Computed values

Zn2Ag2Cl7 (C2/m) by r²SCAN+rVV10 -> formation energy -0.97 eV/atom
Pd2TiIn (Fm-3m) by DFT-PBE -> formation energy -0.57 eV/atom
MnMgF4 (P2_1/c) by r²SCAN+U -> formation energy -3.40 eV/atom
SnCd4SeTe4 (I4/mmm) by DFT-r2SCAN -> formation energy -0.41 eV/atom